DFT results

At the r2SCAN+rVV10 level, tetragonal AlInSe2 (I4/mcm, No. 140) shows an absorption cross section per unit volume of a small sphere in water from 400 to 700 nm of 9.2 μm²/μm³ and an absorption cross section per unit volume of a small sphere in water from 700 to 1350 nm of 5.4 μm²/μm³.

According to DSH+SOC, triclinic Ba2Te2SeS (P1, No. 1) (biaxially strained by +2.4% in the (001) plane) has a calculated lowest direct bandgap of 1.861 eV.